With DFT (r2SCAN), we obtain for Li2AlInSeS3 in P1 a highest Γ-point phonon frequency of the simulation cell of 429.6 cm⁻¹ and an E_mix (ref. Li2Al2SeS3 and Li2In2SeS3, both C2) of -0.561 meV/atom.

Calculations on In2Ga2AsSb2P in Pm with SOGGA yield a highest Γ-point phonon frequency of the simulation cell of 310.2 cm⁻¹ and an E_mix (ref. In2Ga2AsSb3 and In2Ga2AsP3, both Pm) of 31.53 meV/atom.

Calculations on Sn2PtSe3S3 in P1 with rev-vdW-DF2 yield a highest Γ-point phonon frequency of the simulation cell of 306.1 cm⁻¹ and an E_mix (ref. Sn2PtSe6 and Sn2PtS6, both P-31m) of 3.275 meV/atom.

With PET-OMat-S (machine-learned potential), we obtain for Ca4BiTe2Br in I4/mmm a highest Γ-point phonon frequency of the simulation cell of 172.3 cm⁻¹.

With r²SCAN+D3(BJ), we obtain for BiSBr in P-1 a highest Γ-point phonon frequency of the simulation cell of 289.8 cm⁻¹.

Calculations on BST 50/50 (BaSrTi2O6) in Fm-3m with PET-OMAD-S+D3(BJ) (machine-learned potential) yield a highest Γ-point phonon frequency of the simulation cell of 800.1 cm⁻¹.

With MACE-MPA-0 (machine-learned potential), we obtain for La4Zn4Ge2InSn in Imm2 a highest Γ-point phonon frequency of the simulation cell of 215.7 cm⁻¹.

Calculations on Hg2MnZnS2Se2 in P1 (+1.5% biaxial strain in the (001) plane) with MACE-MPA-0 (machine-learned potential) yield a highest Γ-point phonon frequency of the simulation cell of 256.9 cm⁻¹, a ΔE vs. the undeformed cell of 2.781 meV/atom and a half-trace of the in-plane stress tensor (compression negative) of 1.143 GPa.